DFT results

MgSc2Te4 (Fd-3m) by r²SCAN → hole Fröhlich polaron binding energy 25 meV, Fröhlich binding energy for electrons 22 meV